MgBeS2 (space group I-42d, #122) / HSEsol / conventional cell volume (16 atoms) 284.2 Å³
RuPdNi2B2 (space group Fmm2) / SevenNet-0 (machine-learned potential) / unit cell volume (Z = 4) 250.4 Å³
Mn2Pt3Cu (space group Pmmm, #47) / r²SCAN / cell volume 85.74 Å³ / number of formula units Z 1
SrMgNI (space group P6_3mc, #186) / PET-OMAD-S (machine-learned potential) / volume of the unit cell (Z = 2) 170.1 Å³ / volume per atom 21.27 Å³